compound & space group & method & result \\
\hline
tetragonal ordered Mg$_{0.8}$Hg$_{0.2}$Se$_{0.2}$Te$_{0.8}$ & I-4, No. 82 & MACE-MPA-0 (machine-learned potential) & frequency of the lowest Γ-point optical mode (negative values denote imaginary frequencies) 38.61 cm⁻¹ \\
orthorhombic SnB$_{4}$O$_{7}$ & Pmn2$_{1}$, No. 31 & DFT (PBEsol) & bulk modulus B 138 GPa \\